Simulation summary

formula; space group; functional; conventional cell volume [Å³]; number of formula units Z
NiSi; P-62m, hexagonal; r2SCAN; 75.84; 3